Calculations on Pb2CSn (Ama2) with r2SCAN meta-GGA yield a cell parameter a of 3.683 Å, a unit-cell parameter b of 10.69 Å, a lattice parameter c of 10.66 Å, a D_calc of 8.629 g/cm³, an average nearest-neighbor distance of 2.224 Å and a shortest Sn nearest-neighbour distance of 2.142 Å. With r2SCAN meta-GGA, we obtain for Hf2Zr2C3O (R-3m) a cell parameter a of 3.294 Å, a lattice parameter c of 32.16 Å, a D_calc of 9.747 g/cm³, an average nearest-neighbor distance of 2.287 Å, a shortest O nearest-neighbour distance of 2.393 Å and a longest O bond length in the first coordination shell of 2.393 Å.